DFT results

Formula & Space group & Functional & Remark & Result \\
\hline
LiCd2GaO4 & I-4 & DFT-r2SCAN & - & unit cell volume 211.5 Å³; number of atoms in the cell 16 \\
Ba2CuSi3 & Fmmm & DFT-HSE06 & - & conventional cell volume (48 atoms) 1214 Å³; volume per atom 25.30 Å³ \\
orthorhombic B1 N1 O2 & Pmm2 & PET-MAD-S 1.6 (machine-learned potential) & - & volume of the unit cell (Z = 1) 37.28 Å³ \\
tetragonal O6 Sr2 Ti1 Zr1 & P4mm & SevenNet-l3i5 (machine-learned potential) & - & unit cell volume 137.5 Å³; number of atoms in the cell 10; volume per atom 13.75 Å³ \\
tetragonal tin diselenide (SnSe$_2$) & I$\bar{4}$2d & DFT (LDA) & doubtful: it relaxed to a cell whose proportions differ from the given one's by over 8% & unit cell volume (12 atoms) 337.5 Å³ \\
C15 NdIr$_2$ & - & r2SCAN+rVV10 & - & unit cell volume (24 atoms) 442.3 Å³ \\
tetragonal Cu4 O4 Sc2 Se3 Te1 Y2 & I4mm & DFT-PBEsol & - & cell volume V 501.5 Å³; number of atoms in the cell 32; volume per atom 15.67 Å³ \\
monoclinic Nb$_6$C$_5$ & - & DFT-r2SCAN & - & unit cell volume (22 atoms) 269.1 Å³ \\
tetragonal Ag1 Mn4 Nb6 Pd1 & I4/mmm & HISS & - & volume of the conventional unit cell (Z = 2) 364.4 Å³ \\
trigonal Cd1 O6 Sb1 Ta1 & P$\bar{3}$1c & DFT-r2SCAN & - & volume of the unit cell (Z = 2) 231.5 Å³ \\
tetragonal Ag2 Al1 In1 Se4 & I$\bar{4}$ & DFT-r2SCAN & - & volume of the unit cell 420.8 Å³; number of formula units Z 2 \\
cubic Cd1 Hf3 N4 & Pm$\bar{3}$m & AM05 & - & unit-cell volume (8 atoms) 93.88 Å³; volume per atom 11.73 Å³ \\
tetragonal Al1 Fe2 Re1 & P4/mmm & DFT-r2SCAN & - & volume of the unit cell (Z = 1) 51.44 Å³ \\
MgZn3Se2STe & Pm & DFT (LDA) & - & unit cell volume (8 atoms) 184.9 Å³; volume per atom 23.11 Å³ \\
monoclinic vanadium pentoxide (V$_2$O$_5$) & P2$_1$/c & DFT-r2SCAN & - & unit-cell volume (Z = 2) 194.7 Å³; volume per atom 13.91 Å³ \\
orthorhombic germanium diarsenide (GeAs$_2$) & Pmc2$_1$ & DFT-r2SCAN & - & cell volume V (Z = 4) 318.0 Å³ \\